β-Cu2BaS2, element: Ba / r2SCAN, harmonic, at constant volume / r²SCAN-calculated harmonic lattice heat capacity C_v at 298 K 118.5 J/(mol K)
pyrochlore Y2Ge2O7 / r2SCAN, harmonic, at constant volume / r²SCAN-calculated harmonic lattice heat capacity C_v at 298 K 202 J/(mol K)
IrZr in Cmcm, No. 63 / r2SCAN, harmonic, at constant volume / r²SCAN-calculated harmonic lattice heat capacity C_v at 298 K 47.8 J/(mol K)
ZnIr2Os2Ti2Si in R-3m, No. 166, element: Zn / r2SCAN, harmonic, at constant volume / r²SCAN-calculated harmonic lattice heat capacity C_v at 298 K 182.4 J/(mol K)
anti-CdI2-type Ti2O in P-3m1, No. 164 / r2SCAN, harmonic, at constant volume / r²SCAN-calculated harmonic lattice heat capacity C_v at 298 K 61.5 J/(mol K)
GaInZn4O7 in P63/mmc, No. 194 / r2SCAN, harmonic, at constant volume / r²SCAN-calculated harmonic lattice heat capacity C_v at 298 K 255 J/(mol K)
RuP in P21/c, No. 14 / r2SCAN, harmonic, at constant volume / r²SCAN-calculated harmonic lattice heat capacity C_v at 298 K 43.4 J/(mol K)
NiZr5Sb3 in P63/mcm, No. 193 / r2SCAN, harmonic, at constant volume / r²SCAN-calculated harmonic lattice heat capacity C_v at 298 K 214.2 J/(mol K)
Hg2Ti in P-3m1, No. 164 / r2SCAN, harmonic, at constant volume / r²SCAN-calculated harmonic lattice heat capacity C_v at 298 K 73.2 J/(mol K)
WAl6La4Sr4SiO24 in R3, No. 146 / r2SCAN, harmonic, at constant volume / r²SCAN-calculated harmonic lattice heat capacity C_v at 298 K 748 J/(mol K)
Pd2Co13 in P-1, No. 2 / r2SCAN, harmonic, at constant volume / r²SCAN-calculated harmonic lattice heat capacity C_v at 298 K 346 J/(mol K)
BeHg3S4 in I-42m, No. 121 / r2SCAN+rVV10, harmonic, at constant volume / r²SCAN-calculated harmonic lattice heat capacity C_v at 298 K 178.4 J/(mol K)
Rh4Ni2Hf2B in I4/mmm, No. 139 / r2SCAN, harmonic, at constant volume / r²SCAN-calculated harmonic lattice heat capacity C_v at 298 K 201.6 J/(mol K)
Y3PdO in Cmcm / r2SCAN, harmonic, at constant volume / r²SCAN-calculated harmonic lattice heat capacity C_v at 298 K 118.5 J/(mol K)
Re2AuPdN4 in Pmma, No. 51 / r2SCAN, harmonic, at constant volume / r²SCAN-calculated harmonic lattice heat capacity C_v at 298 K 140.0 J/(mol K)
NaN3 in I4/mcm, No. 140 / r2SCAN, harmonic, at constant volume / r²SCAN-calculated harmonic lattice heat capacity C_v at 298 K 70.8 J/(mol K); vs experiment: NaN3 (R-3m): heat capacity = 76.61 J/(mol K) (298 K)